- SrAgO$_{2}$ (C2/m), platinum substitutional on silver (10-fold site), 1/6 substitution: TASK net spin moment of the cell 0.998 μB, largest spin moment on one atom 0.564 μB
- Ag₂BeSe₄Ti (I4̄): CAM-B3LYP theoretical smallest direct gap 5.110 eV